Crystal	Symmetry	Theory	Remark	Total magnetic moment [μB per formula unit]
Sc4Pd3In	R-3m	DFT (r2SCAN)	-	0.00
Ca2Th5N6Cl2F4	R-3m	r2SCAN+rVV10	-	0.00
orthorhombic perovskite NaSbO3	-	DFT (r2SCAN)	-	0.00
CaHf3C2N2	R-3m	DFT (r2SCAN)	-	0.00
HfNbMn2	P4/mmm	DFT (LDA)	-	0.00
FePt3	I4/mmm	DFT (LDA)	not the ground state	0.00
Ni6AlTe2	I4mm	DFT (r2SCAN)	-	0.00
TaCrIr6	P4/mmm	DFT (r2SCAN)	another spin order may be lower	1.62
CaFeO(AsO4)	P-1	r2SCAN+U	-	0.00
LaNiSi	I41md	DFT (PBE)	-	0.00
MoBSe3	P-3m1	r2SCAN+rVV10	-	0.00
Be2Ge2As3P	C2	DFT (r2SCAN)	-	0.00
K3MnH5	I4/mcm	DFT (r2SCAN)	-	0.00
Re2Pd5Cu	I4/mmm	DFT (r2SCAN)	doubtful; another spin order may be lower	5.81
Co3N	P6322	HSEsol	other calculations of this phase find no net moment	3.99
W3CrSi2C6	P3m1	DFT (r2SCAN)	another spin order may be lower	2.48
ErVO4	I41/amd	DFT (r2SCAN)	other calculations of this phase find no net moment	3.0
L12-ordered CoPt3	-	optB88-vdW	-	2.87
Co3CuAu4In4	P2/m	DFT (r2SCAN)	another spin order may be lower	4.41
WNi2RhPt2	Pmc21	DFT (r2SCAN)	-	0.44
Ba4HfSn2RuO12	R-3m	hybrid DFT (HSE06)	another spin order may be lower	2.0
Li2AgGeF8	Cmmm	DFT (r2SCAN)	-	0.00
MoMn2P12	C2/c	DFT (r2SCAN)	-	0.00
Fe3Au2	I4/mmm	DFT (r2SCAN)	-	8.88
Cs2Np2VSe6	C2/m	r2SCAN+rVV10	-	9.00
Th2NiZnGe2	Pmm2	DFT (r2SCAN)	the magnetic order is undecided	0.38
Pt15TcS16	C2/m	DFT (r2SCAN)	the magnetic order is undecided	3.03
LaPdGa	Pnma	DFT (r2SCAN)	-	0.00
MgNiO2	I41/amd	HSEsol	not the ground state	2.0
CaY2Se4	I-42d	r2SCAN+rVV10	-	0.00
YZrH6	Pm-3	DFT (r2SCAN)	-	0.00
Zn4Se3S	R3m	hybrid DFT (HSE06)	-	0.00